Calculated properties

DFT-LDA run on cobalt monogermanide (CoGe) (P6/mmm, no. 191) finished: unit cell volume = 78.64 Å³, number of atoms in the cell = 6, volume per atom = 13.11 Å³
r2SCAN meta-GGA run on NaMgP (Pnma, no. 62) finished: unit cell volume = 239.3 Å³, number of formula units Z = 4
PBE+D3(BJ) run on MgSnO2 (P4mm, no. 99) finished: unit cell volume = 68.36 Å³, number of formula units Z = 1, volume per atom = 17.09 Å³
SCAN run on argutite (germania) finished: unit cell volume (6 atoms) = 56.49 Å³, volume per atom = 9.416 Å³
SevenNet-l3i5 (machine-learned potential) run on rock-salt lanthanum phosphide finished: unit cell volume (Z = 4) = 220.6 Å³
DFT (PBE) run on Gd6SiSb2 (P-62m, no. 189) finished: unit cell volume (9 atoms) = 254.2 Å³
r2SCAN meta-GGA run on DyNiAl2 (Cmcm, no. 63) finished: unit cell volume (Z = 4) = 281.3 Å³
r²SCAN+U run on NaSr7Cu8O16 (I4/mmm, no. 139) finished: unit cell volume = 834.6 Å³, number of atoms in the cell = 64
PBE0 run on KBaB5O9 (P21/c, no. 14) finished: unit cell volume (Z = 4) = 810.9 Å³
DFT (PBEsol) run on TaSn2 (P6222, no. 180) finished: unit cell volume (9 atoms) = 181.8 Å³
r²SCAN+U run on BaCo2O4 (P21, no. 4) finished: unit cell volume = 220.6 Å³, number of formula units Z = 2
DFT-LDA run on InScS3 (P63/mmc, no. 194) finished: unit cell volume (Z = 2) = 221.0 Å³, volume per atom = 22.10 Å³
DFT-LDA run on CaNi2Si2 (I4/mmm, no. 139) finished: unit cell volume (10 atoms) = 145.1 Å³
DFT (PBEsol) run on strontium stannate (SrSnO3) (Imma, no. 74) finished: unit cell volume (Z = 4) = 265.9 Å³
r2SCAN meta-GGA run on orthorhombic potassium rhodanide finished: unit cell volume (Z = 4) = 335.5 Å³, volume per atom = 20.97 Å³
r²SCAN+U run on Li2CrO3 (Fddd, no. 70) finished: unit cell volume = 800.6 Å³, number of atoms in the cell = 96
DFT (PBEsol) run on BaCa2Cd (Cmcm) finished: unit cell volume = 621.6 Å³, number of formula units Z = 4
SCAN+rVV10 run on V6RhNi (Pm-3, no. 200) finished: unit cell volume = 101.9 Å³, number of atoms in the cell = 8, volume per atom = 12.74 Å³
HSE06 hybrid DFT run on NbZrInAl (P4mm, no. 99) finished: unit cell volume = 76.27 Å³, number of formula units Z = 1, volume per atom = 19.07 Å³
rVV10 run on zinc-blende cadmium sulphide (F-43m, no. 216) finished: unit cell volume (8 atoms) = 210.3 Å³
r2SCAN meta-GGA run on Ca2ScPt7P3 (I-4m2, no. 119) finished: unit cell volume = 443.0 Å³, number of atoms in the cell = 26, volume per atom = 17.04 Å³
r2SCAN meta-GGA run on Zr2PTe2 (R-3m, no. 166) finished: unit cell volume (hexagonal axes, 15 atoms) = 390.8 Å³
PBE+D3(BJ) run on pyrite-type ruthenium disulphide finished: unit cell volume (12 atoms) = 175.0 Å³
DFT (PBEsol) run on Ca8Bi3PO2 (Amm2, no. 38) finished: unit cell volume = 695.7 Å³, number of formula units Z = 2